Simulation summary

| Formula | Symmetry | Method | Remark | Result |
|---|---|---|---|---|
| Ga3InNP2As | Pmm2 | HSE | - | volume of the unit cell 156.3 Å³; number of formula units Z 1; volume per atom 19.53 Å³ |
| Ga2Au3Y | C2/m | r²SCAN | - | conventional cell volume (Z = 4) 454.1 Å³; volume per atom 18.92 Å³ |
| Al2MgSiO6 | P-3m1 | PBE+D3(BJ) | - | cell volume V (Z = 1) 101.6 Å³ |
| Gd3Si2O8Br | Ima2 | r²SCAN | - | unit-cell volume (56 atoms) 793.5 Å³ |
| ordered Sn0.5Si0.5O2 | Pmn2_1 | r²SCAN | - | cell volume 118.3 Å³; number of atoms in the cell 12 |
| Pb2SeS3 | Fmm2 | DFT-LDA | - | unit cell volume 564.9 Å³; number of formula units Z 4 |
| TiMn2Al | Fm-3m | r²SCAN | doubtful | volume of the unit cell (16 atoms) 220.6 Å³; volume per atom 13.79 Å³ |
| Ag3Y2Ba | P4/mmm | mBEEF | - | cell volume V (Z = 1) 161.9 Å³; volume per atom 26.99 Å³ |